Calculated properties

When Mo (space group Im-3m) is calculated with r2SCAN meta-GGA, the ħω_ln is 23 meV, the root-mean-square phonon energy ħω_2 weighted by electron–phonon coupling is 24 meV, the λ⟨ω²⟩ is 240 meV², the λ-weighted median phonon energy is 23 meV and the energy of the highest-frequency phonon mode is 33 meV.